Simulation summary

1. La$_{3}$PdGa$_{3}$Ge$_{2}$ (space group P$\bar{6}$2m): r2SCAN meta-GGA E above hull 91 meV/atom, atomisation energy per atom 4.39 eV/atom, N(E$_{F}$) 0.40 per eV per atom, unrenormalised electronic heat capacity coefficient 8.46 mJ/(mol K²), mass per unit volume 7.11 g cm⁻³
2. Ni$_{20}$Zn$_{3}$P$_{6}$ (space group Fm$\bar{3}$m): r2SCAN meta-GGA E above hull 21 meV/atom, atomisation energy per atom 4.46 eV/atom, N(E$_{F}$) 0.29 per eV per atom, unrenormalised electronic heat capacity coefficient 19.4 mJ/(mol K²), mass per unit volume 7.92 g cm⁻³
3. Y$_{2}$NiZn (space group Amm2): r2SCAN meta-GGA E above hull 38 meV/atom, atomisation energy per atom 3.93 eV/atom, N(E$_{F}$) 0.85 per eV per atom, unrenormalised electronic heat capacity coefficient 8.04 mJ/(mol K²), mass per unit volume 5.76 g cm⁻³
4. MnPd$_{15}$Sb$_{4}$ (space group P4/mmm): r2SCAN meta-GGA E above hull 38 meV/atom, atomisation energy per atom 4.12 eV/atom, N(E$_{F}$) 0.40 per eV per atom, unrenormalised electronic heat capacity coefficient 18.8 mJ/(mol K²), mass per unit volume 11.1 g cm⁻³, formation energy with SOC -0.370 eV/atom
5. BaCoSi (space group P4/nmm): r²SCAN+rVV10 E above hull 0.0 meV/atom, atomisation energy per atom 4.42 eV/atom, N(E$_{F}$) 0.44 per eV per atom, unrenormalised electronic heat capacity coefficient 3.12 mJ/(mol K²), mass per unit volume 4.90 g cm⁻³
6. Pa6NpN12 (space group R-3): r2SCAN meta-GGA vibrational entropy at 50 K 28 J/(mol K), vibrational entropy at 100 K 104 J/(mol K), vibrational entropy at 200 K 268 J/(mol K), vibrational entropy at 298 K 403 J/(mol K), vibrational entropy at 600 K 695 J/(mol K), vibrational entropy at 1000 K 927 J/(mol K)
7. In$_{3}$Bi (space group Immm): r²SCAN+rVV10 E above hull 71 meV/atom, atomisation energy per atom 2.57 eV/atom, N(E$_{F}$) 0.51 per eV per atom, unrenormalised electronic heat capacity coefficient 4.76 mJ/(mol K²), mass per unit volume 8.33 g cm⁻³, formation energy with SOC 0.047 eV/atom
8. eta-TiNi$_{3}$ (space group P6$_{3}$/mmc): r2SCAN meta-GGA E above hull 0.0 meV/atom, atomisation energy per atom 5.13 eV/atom, N(E$_{F}$) 0.17 per eV per atom, unrenormalised electronic heat capacity coefficient 1.60 mJ/(mol K²), mass per unit volume 8.17 g cm⁻³
9. NiInC (space group Pm): PET-MAD, harmonic, on a structure that the potential relaxed and DFT didn't first phononic band gap edge ratio from a machine-learned interatomic potential (upper/lower, 1 when there is no gap) 1, ZPE (MLIP) 74.8 meV/atom, vibrational entropy at 298 K from a machine-learning potential 77.1 J/(mol K)
10. Y4Ni2GaGe4 (space group C2/m): r2SCAN meta-GGA E above hull 12 meV/atom, atomisation energy per atom 4.86 eV/atom, N(E$_{F}$) 0.32 per eV per atom, unrenormalised electronic heat capacity coefficient 8.2 mJ/(mol K²), mass per unit volume 6.50 g cm⁻³
11. CrNi$_{9}$Al$_{2}$ (space group P4/mmm): r2SCAN meta-GGA E above hull 4 meV/atom, atomisation energy per atom 4.66 eV/atom, N(E$_{F}$) 0.74 per eV per atom, unrenormalised electronic heat capacity coefficient 20.8 mJ/(mol K²), mass per unit volume 8.03 g cm⁻³
12. Fe$_{6}$PtNi (space group Fm$\bar{3}$m), +2.25% biaxial strain in the (110) plane: PBEsol+DMFT γ 169.60 mJ/(mol K²)
13. ZnNi4O5 (space group C2/m): r²SCAN+U, quasi-harmonic to first order, at constant pressure, with the electrons' part, if any r2SCAN+U isobaric heat capacity at room temperature 208 J/(mol K)
14. Lu$_{3}$Os$_{4}$Si$_{13}$ (space group Pm$\bar{3}$n): r2SCAN meta-GGA E above hull 113 meV/atom, atomisation energy per atom 5.74 eV/atom, N(E$_{F}$) 0.25 per eV per atom, unrenormalised electronic heat capacity coefficient 11.6 mJ/(mol K²), mass per unit volume 8.27 g cm⁻³, formation energy with SOC -0.424 eV/atom
15. Pd5Zn2In (space group Pbam): r2SCAN meta-GGA E above hull 50 meV/atom, atomisation energy per atom 3.75 eV/atom, N(E$_{F}$) 0.25 per eV per atom, unrenormalised electronic heat capacity coefficient 4.72 mJ/(mol K²), mass per unit volume 10.65 g cm⁻³
16. Ca$_{3}$UHf$_{2}$N$_{6}$ (space group C2/m): r2SCAN meta-GGA E above hull 11 meV/atom, atomisation energy per atom 6.16 eV/atom, N(E$_{F}$) 0.25 per eV per atom, unrenormalised electronic heat capacity coefficient 7.1 mJ/(mol K²), mass per unit volume 8.16 g cm⁻³, formation energy with SOC -1.738 eV/atom
17. SrFe$_{5}$As$_{3}$ (space group Cmcm): r2SCAN meta-GGA E above hull 62 meV/atom, atomisation energy per atom 4.07 eV/atom, N(E$_{F}$) 0.30 per eV per atom, unrenormalised electronic heat capacity coefficient 6.39 mJ/(mol K²), mass per unit volume 6.56 g cm⁻³
18. Na$_{2}$Ge$_{2}$S$_{5}$ (space group Cmcm): r2SCAN meta-GGA isochoric heat capacity C$_{V}$ at T = 50 K 69.3 J/(mol K), isochoric heat capacity C$_{V}$ at T = 100 K 128.7 J/(mol K), isochoric heat capacity C$_{V}$ at T = 200 K 182.7 J/(mol K), isochoric heat capacity C$_{V}$ at T = 298 K 202.5 J/(mol K), isochoric heat capacity C$_{V}$ at T = 600 K 218.7 J/(mol K), isochoric heat capacity C$_{V}$ at T = 1000 K 222.3 J/(mol K)
19. TaW3Rh2 (space group Cmmm): PBEsol+DMFT γ 7.956 mJ/(mol K²)
20. CrTi$_{6}$O$_{12}$ (space group P$\bar{1}$): r²SCAN+U vibrational entropy at 50 K 10 J/(mol K), vibrational entropy at 100 K 51 J/(mol K), vibrational entropy at 200 K 175 J/(mol K), vibrational entropy at 298 K 298 J/(mol K), vibrational entropy at 600 K 576 J/(mol K), vibrational entropy at 1000 K 806 J/(mol K)
21. MnFePtAl (space group F$\bar{4}$3m): r2SCAN meta-GGA E above hull 109 meV/atom, atomisation energy per atom 4.80 eV/atom, N(E$_{F}$) 0.38 per eV per atom, unrenormalised electronic heat capacity coefficient 3.56 mJ/(mol K²), mass per unit volume 10.13 g cm⁻³, formation energy with SOC -0.506 eV/atom
22. Sr$_{2}$PuZrN$_{4}$ (space group P2/m): r2SCAN meta-GGA E above hull 19 meV/atom, atomisation energy per atom 5.39 eV/atom, N(E$_{F}$) 0.01 per eV per atom, unrenormalised electronic heat capacity coefficient 0.16 mJ/(mol K²), mass per unit volume 7.58 g cm⁻³, formation energy with SOC -1.450 eV/atom
23. Sr3SnSe4 (space group Cmmm): GGA-PBEsol lowest zone-center optical phonon frequency (negative if imaginary) 49.74 cm-1, average electronic part of the relative permittivity 7.170, mean coefficient of linear thermal expansion at room temperature 16.47 10⁻⁶/K, mean Gruneisen parameter ⟨γ⟩ (300 K) 1.704, isobaric heat capacity at room temperature 199.52 J/(mol K), standard entropy at 298.15 K 340.48 J/(mol K)
24. La$_{3}$Rh$_{4}$Ga$_{2}$ (space group C2/m): r2SCAN meta-GGA E above hull 41 meV/atom, atomisation energy per atom 5.19 eV/atom, N(E$_{F}$) 0.56 per eV per atom, unrenormalised electronic heat capacity coefficient 11.88 mJ/(mol K²), mass per unit volume 8.46 g cm⁻³
25. PtCu$_{3}$ (space group Cmmm): r2SCAN meta-GGA lowest zone-center optical phonon frequency (negative if imaginary) 74.89 cm-1, mean coefficient of linear thermal expansion at room temperature 12.27 10⁻⁶/K, mean Gruneisen parameter ⟨γ⟩ (300 K) 2.194, isobaric heat capacity at room temperature 98.04 J/(mol K), standard entropy at 298.15 K 139.52 J/(mol K)
26. LaY$_{2}$Fe$_{9}$ (space group R$\bar{3}$m): r2SCAN meta-GGA E above hull 90 meV/atom, atomisation energy per atom 4.44 eV/atom, N(E$_{F}$) 0.88 per eV per atom, unrenormalised electronic heat capacity coefficient 25.0 mJ/(mol K²), mass per unit volume 7.01 g cm⁻³
27. Sr$_{3}$Ca$_{6}$Mg (space group P2$_{1}$/m): r2SCAN meta-GGA E above hull 42 meV/atom, atomisation energy per atom 1.94 eV/atom, N(E$_{F}$) 1.21 per eV per atom, unrenormalised electronic heat capacity coefficient 28.6 mJ/(mol K²), mass per unit volume 1.96 g cm⁻³
28. NiAsO$_{2}$ (space group P2/c): r2SCAN meta-GGA E above hull 216 meV/atom, atomisation energy per atom 4.24 eV/atom, N(E$_{F}$) 0.06 per eV per atom, unrenormalised electronic heat capacity coefficient 0.52 mJ/(mol K²), mass per unit volume 6.00 g cm⁻³
29. Na$_{5}$WO$_{6}$ (space group C2/m): r2SCAN meta-GGA E above hull 66 meV/atom, atomisation energy per atom 4.48 eV/atom, N(E$_{F}$) 0.38 per eV per atom, unrenormalised electronic heat capacity coefficient 10.8 mJ/(mol K²), mass per unit volume 4.51 g cm⁻³, formation energy with SOC -1.942 eV/atom
30. Sr3TaO6 (space group P21/c): r2SCAN meta-GGA E above hull 83 meV/atom, atomisation energy per atom 6.03 eV/atom, N(E$_{F}$) 0.35 per eV per atom, unrenormalised electronic heat capacity coefficient 8.3 mJ/(mol K²), mass per unit volume 5.88 g cm⁻³, formation energy with SOC -2.988 eV/atom
31. Ba$_{3}$YInS$_{6}$ (space group R$\bar{3}$c): r²SCAN+rVV10 vibrational entropy at 50 K 45 J/(mol K), vibrational entropy at 100 K 136 J/(mol K), vibrational entropy at 200 K 284 J/(mol K), vibrational entropy at 298 K 384 J/(mol K), vibrational entropy at 600 K 570 J/(mol K), vibrational entropy at 1000 K 708 J/(mol K)
32. C$_{12}$H$_{8}$MnN$_{2}$O$_{4}$ (space group C2/c): r²SCAN+rVV10 vibrational entropy at 50 K 32 J/(mol K), vibrational entropy at 100 K 94 J/(mol K), vibrational entropy at 200 K 205 J/(mol K), vibrational entropy at 298 K 300 J/(mol K), vibrational entropy at 600 K 548 J/(mol K), vibrational entropy at 1000 K 802 J/(mol K)